First-principles data

optB88-vdW gives CGeSi6 (#6) a volume of the conventional unit cell (8 atoms) of 144.0 Å³.

PET-MAD-S 1.6 (machine-learned potential) predicts that AgF4Li (#14) has a unit cell volume (Z = 4) of 311.3 Å³.

rev-vdW-DF2 predicts that SrLaCdH (P4/nmm) has a volume of the unit cell of 220.3 Å³, a number of atoms in the cell of 8 and a volume per atom of 27.54 Å³.

DFT (r2SCAN) predicts that Al3Ge4Tb2 (#64) has a unit cell volume of 692.3 Å³ and a number of formula units Z of 4.

hybrid DFT (HSE06) predicts that FrKMnF5 (Pmmm) has a cell volume of 163.9 Å³, a number of formula units Z of 1 and a volume per atom of 20.49 Å³.

r2SCAN+rVV10 gives I6In2LiSc (#146) a volume of the conventional unit cell (hexagonal axes, 30 atoms) of 1104 Å³.

revTPSS gives rock-salt SrS (Fm-3m) a unit-cell volume of 221.1 Å³, a number of atoms in the cell of 8 and a volume per atom of 27.64 Å³.

mBEEF predicts that Br6FeNaRb2 (#225) (remark: not the ground state) has a cell volume V of 1286 Å³ and a number of formula units Z of 4.

r2SCAN+rVV10 predicts that InTi2Zn2 (#65) has a volume of the unit cell (10 atoms) of 163.0 Å³.

rev-vdW-DF2 gives Br2CsIn (#166) a unit cell volume (hexagonal axes) of 507.5 Å³, a number of atoms in the cell of 12 and a volume per atom of 42.29 Å³.

DFT (PBEsol) gives V3Ni2 (I4/mmm) a volume of the unit cell of 117.5 Å³ and a number of formula units Z of 2.

PBEsol, at 300 K with vibrations, on the crystal relaxed again in that gives ureyite (CrNaO6Si2) a cell volume (40 atoms) of 424.8 Å³.

PET-OMat-S (machine-learned potential) predicts that Ag2CSc2 (#166) has a cell volume V (hexagonal axes) of 265.2 Å³, a number of atoms in the cell of 15 and a volume per atom of 17.68 Å³.

SevenNet-l3i5 (machine-learned potential) predicts that Ta2Mo (P4/nmm) has a volume of the conventional unit cell (6 atoms) of 104.4 Å³.

DFT (PBEsol) gives Al3Nb2Zn (#166) a unit cell volume (hexagonal axes, Z = 3) of 273.9 Å³.

DFT (r2SCAN) gives Cs2TeBr4I2 (I4/mmm) a volume of the conventional unit cell of 737.2 Å³ and a number of atoms in the cell of 18.

DFT (r2SCAN) predicts that CdCuSb4Sn2 (#82) has a conventional cell volume of 513.9 Å³ and a number of formula units Z of 2.

DFT (r2SCAN) predicts that Se5Sn4Zn (#79) has a cell volume V of 531.4 Å³ and a number of atoms in the cell of 20.

DFT (PBEsol) gives Ga5N2Sb3 (#160) a volume of the unit cell (hexagonal axes) of 634.4 Å³ and a number of formula units Z of 3.

MACE-MPA-0 (machine-learned potential) predicts that AgAl2CuTa2 (#12) has a volume of the unit cell of 184.7 Å³ and a number of formula units Z of 2.

r2SCAN+rVV10 gives Se4Te2W3 (#12) a unit cell volume of 838.4 Å³, a number of atoms in the cell of 36 and a volume per atom of 23.29 Å³.

PET-OMat-S (machine-learned potential) predicts that GeMgNi4 (#187) has a volume of the conventional unit cell of 72.70 Å³ and a number of atoms in the cell of 6.

Stillinger-Weber (force field) gives Zn5HgSe3Te3 (P3m1) a unit cell volume (12 atoms) of 316.3 Å³.

r2SCAN+D3(BJ) gives C8H6O4 (P-1) a cell volume V (Z = 2) of 332.4 Å³.

DFT (PBEsol) gives AgLi2Pt9 (#164) a unit cell volume (12 atoms) of 173.7 Å³.

PET-OMat-S (machine-learned potential) gives Ni5Zn (#65) a unit-cell volume (12 atoms) of 133.6 Å³.

hybrid DFT (HSE06) predicts that NaLuTiO4 (P4/nmm) has a cell volume V of 169.8 Å³ and a number of formula units Z of 2.

r2SCAN+rVV10 gives MoVPt2Se8 (P2/m) a unit-cell volume (Z = 1) of 255.9 Å³ and a volume per atom of 21.32 Å³.

WC gives zinc-blende AlN a cell volume V of 84.48 Å³ and a number of atoms in the cell of 8.

DFT (PBEsol) gives Ga2InSrZn (#5) a unit cell volume (Z = 2) of 216.3 Å³.

BEEF-vdW predicts that Rb (#229) has a cell volume (2 atoms) of 187.7 Å³.

DFT (PBEsol) gives TlGa2AlAs4 (I-42m) a conventional cell volume (Z = 2) of 389.7 Å³ and a volume per atom of 24.35 Å³.